First-principles data

With r2SCAN, we obtain for Ir₂CaAs₂ (P3₂21, #154) a total magnetization per formula unit of 0.00 μB.